First-principles data

According to DFT-r2SCAN, Be1 Ca1 H1 P1 (P3m1) has a volume of 13.5 Å³ per atom.
At the r2SCAN+rVV10 level, Sr3La2YTe6 (C2/m) shows a volume of 34.1 Å³ per atom.
At the DFT-r2SCAN level, Pd2Pt2Al intermetallic (I4/mmm) (ε_[100] = +3%, uniaxial) shows a volume of 14.8 Å³ per atom.
According to r2SCAN+rVV10, tin phosphide (SnP15) (P-1) has a volume of 21.4 Å³ per atom.
According to WC, Ba2 F1 In1 O3 (P4/nmm) ((001) biaxial strain, ε = +1%) has a volume of 17.4 Å³ per atom.
At the DFT (LDA) level, Pt2 S1 Se1 (Fmmm) shows a volume of 19.3 Å³ per atom.
According to DFT-r2SCAN, Sr3Zn2In2 (C2/m) has a volume of 31.1 Å³ per atom.
According to DFT-HSE06, Pb5SnSe6 (P-3m1) has a volume of 29.0 Å³ per atom.